Formula; Space group; Functional; Remark; Result
α-SnS; -; rVV10; -; "volume of the unit cell (Z = 4) 207.8 Å³; volume per atom 25.98 Å³"
MoPdGe; P4/nmm; PET-OMAD-S (machine-learned potential); -; "volume of the conventional unit cell 92.67 Å³; number of formula units Z 2"
Y2PdAl6; P-3m1; DFT-r2SCAN; -; "cell volume (Z = 1) 170.7 Å³; volume per atom 18.96 Å³"
Cs2CuAlBr6; Fm-3m; PET-OMAD-S (machine-learned potential); -; "cell volume 1120 Å³; number of formula units Z 4"
TiFe; Pm-3m; EAM (force field); -; unit cell volume (Z = 1) 28.14 Å³
RbO3Cl; R3m; DFT-HSE06; doubtful: it relaxed to a cell whose proportions differ from the given one's by over 8%; volume of the conventional unit cell (hexagonal axes, Z = 3) 278.4 Å³
Ca2Ag3In; Cm; DFT-r2SCAN; -; volume of the unit cell (12 atoms) 287.8 Å³
Cs2RbAsF6; Fm-3m; DFT-r2SCAN; -; cell volume V (Z = 4) 836.1 Å³
Zn2SnSe4; P-42m; HISS+SOC; -; "cell volume V (7 atoms) 177.7 Å³; volume per atom 25.38 Å³"
Rb3Ca2CdF9; P-3m1; DFT-r2SCAN; -; unit cell volume (Z = 1) 262.0 Å³
K2CuGa3Se6; C2/c; vdW-DF2; -; "unit-cell volume 2791 Å³; number of atoms in the cell 96; volume per atom 29.07 Å³"
BaCdGeS4; P2_1/m; PET-OMAD-S (machine-learned potential); -; "conventional cell volume (14 atoms) 342.3 Å³; volume per atom 24.45 Å³"
ZrNi2Ga4; Pnma; DFT-r2SCAN; -; "unit cell volume 410.5 Å³; number of formula units Z 4; volume per atom 14.66 Å³"
ScAl2GaO6; R3; DFT-PBEsol; -; "unit-cell volume (hexagonal axes) 287.6 Å³; number of atoms in the cell 30"
C20H12ClO2PS; P-1; r2SCAN+rVV10; -; "volume of the conventional unit cell (Z = 2) 801.4 Å³; volume per atom 10.83 Å³"
V5Al; Cmmm; TM; -; volume of the conventional unit cell (12 atoms) 163.0 Å³